DFT results

Rb2TeS4 (C2/m, monoclinic) by r²SCAN+rVV10, harmonic, at constant volume => harmonic heat capacity C_V at 298 K (r2SCAN) 163.8 J/(mol K)
Rh3PtGe2 (Pmc21) by r2SCAN => hull distance 39 meV per atom, cohesive energy (E_coh) 5.41 eV/atom, density of states at the Fermi energy 0.68 per eV per atom, bare Sommerfeld coefficient 9.60 mJ/(mol K²), crystallographic density D_x 12.61 g cm⁻³, formation energy E_f calculated with spin–orbit coupling (SOC) -0.437 eV/atom
Zr2AlN MAX phase, element: Al by r²SCAN, harmonic => r2SCAN first phonon gap ω_top/ω_bottom (no gap = 1) 1.26, r2SCAN zero-point vibrational energy 50.7 meV per atom, r2SCAN phonon entropy S_ph(298 K) 94.0 J/(mol K), Al phonon band center from r2SCAN 214 1/cm, ⟨F⟩_Al (r²SCAN) 85 N/m, r2SCAN rms vibrational amplitude of Al per Cartesian direction at 0 K 0.0586 Å
calcium plutonium titanium oxide (Ca3PuTi4O12) (Pm, monoclinic) by r²SCAN+U => hull distance 0.0 meV per atom, density of states at the Fermi energy 0.15 per eV per atom, bare Sommerfeld coefficient 7.2 mJ/(mol K²), crystallographic density D_x 5.44 g cm⁻³, density of states at the Fermi level with spin-orbit coupling 0.16 per eV per atom
BaNd2O4 (Pnma) by r2SCAN => heat capacity at constant volume (50 K) 37.1 J/(mol K), heat capacity at constant volume (100 K) 81.9 J/(mol K), heat capacity at constant volume (200 K) 132.3 J/(mol K), heat capacity at constant volume (298 K) 151.9 J/(mol K), heat capacity at constant volume (600 K) 168.0 J/(mol K), heat capacity at constant volume (1000 K) 172.2 J/(mol K)
intermetallic Zr3Fe2Cu (P4/mmm, tetragonal) by PBEsol+DMFT => Sommerfeld constant 13.122 mJ/(mol K²)
NbIr (P21/m), (001) surface, 4.9 Å film by PBEsol+DMFT => Sommerfeld constant 3.572 mJ/(mol K²)
zirconium tantalum zinc carbide (Zr2Ta4Zn3C3) (C2/c, monoclinic) by r2SCAN => hull distance 38 meV per atom, cohesive energy (E_coh) 6.46 eV/atom, density of states at the Fermi energy 0.44 per eV per atom, bare Sommerfeld coefficient 12.5 mJ/(mol K²), crystallographic density D_x 10.61 g cm⁻³, formation energy E_f calculated with spin–orbit coupling (SOC) -0.595 eV/atom
amorphous In18Te70Se12 by r²SCAN+rVV10 (remark: a learned potential made the glass) => S_vib(300 K) 5.93 k_B per atom, E_ZPE 17.9 meV per atom
lanthanum rhodium tin phosphide (La2Rh4SnP3) (P-4m2, tetragonal) by r2SCAN => hull distance 113 meV per atom, cohesive energy (E_coh) 5.35 eV/atom, density of states at the Fermi energy 0.69 per eV per atom, bare Sommerfeld coefficient 16.3 mJ/(mol K²), crystallographic density D_x 8.31 g cm⁻³, formation energy E_f calculated with spin–orbit coupling (SOC) -1.048 eV/atom
palladium aluminum silicide (Pd4AlSi) (Pnma, orthorhombic) by r2SCAN => hull distance 35 meV per atom, cohesive energy (E_coh) 4.83 eV/atom, density of states at the Fermi energy 0.29 per eV per atom, bare Sommerfeld coefficient 4.08 mJ/(mol K²), crystallographic density D_x 9.13 g cm⁻³
YCuGa2Al (I-4m2) by r2SCAN => hull distance 12 meV per atom, cohesive energy (E_coh) 4.01 eV/atom, density of states at the Fermi energy 0.19 per eV per atom, bare Sommerfeld coefficient 2.20 mJ/(mol K²), crystallographic density D_x 6.03 g cm⁻³
Ti2NiSb (P21/m) by r2SCAN => hull distance 117 meV per atom, cohesive energy (E_coh) 4.58 eV/atom, density of states at the Fermi energy 0.84 per eV per atom, bare Sommerfeld coefficient 7.92 mJ/(mol K²), crystallographic density D_x 6.75 g cm⁻³, formation energy E_f calculated with spin–orbit coupling (SOC) -0.435 eV/atom
intermetallic Li4Cd (C2/m, monoclinic) by r2SCAN => hull distance 0.0 meV per atom, cohesive energy (E_coh) 1.62 eV/atom, density of states at the Fermi energy 0.39 per eV per atom, bare Sommerfeld coefficient 4.65 mJ/(mol K²), crystallographic density D_x 2.49 g cm⁻³
barium zirconium oxide (Ba3Zr2O7) (I4/mmm, tetragonal) by r2SCAN => phonon contribution to the entropy (T = 50 K) 31 J/(mol K), phonon contribution to the entropy (T = 100 K) 102 J/(mol K), phonon contribution to the entropy (T = 200 K) 228 J/(mol K), phonon contribution to the entropy (T = 298 K) 323 J/(mol K), phonon contribution to the entropy (T = 600 K) 514 J/(mol K), phonon contribution to the entropy (T = 1000 K) 661 J/(mol K)
intermetallic Mg2Zn15Al2 (R-3m, rhombohedral) by r2SCAN => hull distance 42 meV per atom, cohesive energy (E_coh) 1.74 eV/atom, density of states at the Fermi energy 0.26 per eV per atom, bare Sommerfeld coefficient 11.6 mJ/(mol K²), crystallographic density D_x 6.12 g cm⁻³